| formula | symmetry | method | bulk modulus [GPa] |
|---|---|---|---|
| Fe7GaAl4 | Cm | r2SCAN | 129 |